[r²SCAN] Pa3HfS4 in Pm-3m: total magnetic moment per formula unit = 0.00 μB
[r²SCAN] SrMgCo2Ge2 in P-3m1: total magnetic moment per formula unit = 0.00 μB
[PBEsol] TiTaO4 in P-4m2 (remark: another spin order may be lower): total magnetic moment per formula unit = 0.90 μB
[r2SCAN+U] V2MoO5 in P2/c (remark: the magnetic order is undecided): total magnetic moment per formula unit = 0.00 μB
[vdW-DF-cx] antiperovskite MgNi3C: total magnetic moment per formula unit = 0.00 μB
[r²SCAN] Cu3V2FeO6 in C2/m: total magnetic moment per formula unit = 0.00 μB
[BEEF-vdW] ZrMnGe in I4/mmm (remark: other calculations of this phase find no net moment): total magnetic moment per formula unit = 1.96 μB
[r²SCAN] Ti3SnO in Cmcm: total magnetic moment per formula unit = 0.00 μB
[r²SCAN] Ti3Cr2Ge3 in P63/mcm: total magnetic moment per formula unit = 0.00 μB
[r²SCAN] NaNi18CuIn41 in P1: total magnetic moment per formula unit = 0.00 μB
[r²SCAN] Co2Zr2TaN5 in P-3m1: total magnetic moment per formula unit = 0.00 μB
[r²SCAN] Sr3ScTiO6 in R-3c (remark: the magnetic order is undecided): total magnetic moment per formula unit = 0.00 μB